DFT results

K2MnCl2F4 [I4/mmm], (101) surface / HSE06, as a correction to r²SCAN+U+rVV10 / E_vac − E_VBM (HSE06): 8.21 eV / EA (HSE06, most stable surface): 4.83 eV
tetragonal YAgS4(001) [P4/nbm], against: TiO2 / HSE06, with the vacuum from r²SCAN+rVV10 / E_vac − E_VBM (HSE06): 4.12 eV / surface electron affinity χ calculated with HSE06: 2.53 eV
tetragonal ordered Mg0.25Zn0.75Se(110) [I-42m] / HSE06, as a correction to r²SCAN+rVV10 / E_vac − E_VBM (HSE06): 6.45 eV / surface electron affinity χ calculated with HSE06: 3.71 eV